Simulation summary

Task: estimate the r²SCAN+rVV10 result for Cs2TlPaBr8 [No. 10].
Answer: enthalpy of formation -1.56 eV atom⁻¹

Task: estimate the r2SCAN result for Cu3InO3 [No. 13].
Answer: enthalpy of formation -0.93 eV atom⁻¹

Q: What does r2SCAN give for La5Mg [C2/m]?
A: The enthalpy of formation is -0.03 eV atom⁻¹.

Task: estimate the r²SCAN+rVV10 result for Pb3Hg2S5 [No. 139].
Answer: enthalpy of formation -0.49 eV atom⁻¹

Q: What does r2SCAN give for Zr3Ga7 [No. 12]?
A: The enthalpy of formation is -0.56 eV atom⁻¹.

Q: What does r2SCAN give for ordered MgS0.25Se0.75 [No. 47]?
A: The enthalpy of formation is -1.51 eV atom⁻¹.

Task: estimate the PET-MAD-S 1.6 (machine-learned potential) result for ordered Cs0.5Rb0.5CaP [No. 99].
Answer: enthalpy of formation -0.98 eV atom⁻¹

Q: What does r2SCAN give for Ca2PdZn16 [No. 160]?
A: The enthalpy of formation is -0.26 eV atom⁻¹.